Calculated properties

## CuCrO2 (1-102) [R-3m] covered by BaZrO3 (100) [Pm-3m]
r2SCAN+rVV10 results
interfacial work of separation: 1.88 J/m²
shortest nearest-neighbour distance across the interface: 2.05 Å
interface dipole (ID): -1.11 eV

## InN (10-10) [P6_3mc] covered by Tl (10-10) [P6_3/mmc]
r2SCAN+rVV10 results
remark: this method failed a lab check: work of separation
interfacial work of separation: 1.27 J/m²

## InSe (0001) [P6_3/mmc] covered by Ac2O3 (0001) [P-3m1]
r2SCAN+rVV10 results
interfacial work of separation: 0.38 J/m²
shortest nearest-neighbour distance across the interface: 3.41 Å
interface dipole (ID): -0.03 eV

## P63/mmc Ti3AlC2(0001) on R-3m Sb2Te3(0001)
r2SCAN+rVV10 results
remark: this method failed a lab check: work of separation
interfacial work of separation: 2.02 J/m²

## AlP (110) [F-43m] covered by InF3 (01-12) [R-3c]
r2SCAN+rVV10 results
interfacial work of separation: 1.28 J/m²
shortest nearest-neighbour distance across the interface: 1.74 Å
interface dipole (ID): -0.222 eV

## GeS (001) [Pnma] covered by PtAl (100) [P2_13]
r2SCAN+rVV10 results
remark: this method failed a lab check: work of separation
interfacial work of separation: 0.81 J/m²

## SrN2O6 (110) [Pa-3] covered by CaF2 (110) [Fm-3m]
r2SCAN+rVV10 results
interfacial work of separation: 0.513 J/m²
shortest nearest-neighbour distance across the interface: 2.28 Å
interface dipole (ID): -1.30 eV

## MgH2 (100) [P4_2/mnm] covered by Ge (100) [Fd-3m]
r2SCAN+rVV10 results
interfacial work of separation: 0.907 J/m²
shortest nearest-neighbour distance across the interface: 1.59 Å
interface dipole (ID): 0.496 eV